Simulation summary

formula; space group; method; result
Sc(SH)S; Cmc2_1, no. 36; r2SCAN+rVV10; "c-axis electron effective mass 0.61 mₑ; conduction-band effective mass along a 1.5 mₑ; b-axis electron effective mass 1.5 mₑ"
CsTlSiSe2S; C2/m; r2SCAN+rVV10; "effective mass of electrons in the [10−1] direction 0.68 mₑ; conduction-band effective mass at 20° from the normal to the (001) plane 1.2 mₑ; b-axis electron effective mass 1.4 mₑ"
RbLi2BiCl6; R-3, no. 148; r2SCAN+rVV10; "electron effective mass in the ab plane 0.89 mₑ; c-axis electron effective mass 8.4 mₑ"
SrPO3F; P21/c; r2SCAN; "me* (2° from a*) 0.46 mₑ; me* (2° from [001]) 0.50 mₑ; b-axis electron effective mass 0.53 mₑ"